* O5RuS [C2/c]: DFT-r2SCAN bulk modulus 89 GPa
* CHf3N3Zr [Pm-3m]: DFT-PBEsol bulk modulus 273 GPa